PBEsol predicts that monoclinic ordered In0.25Al0.75P0.5Sb0.5 (No. 8) (-1% biaxial strain in the (001) plane) has a strain energy E_s of 1.755 meV per atom and an avg. in-plane stress (+ = tension) of -1.109 GPa.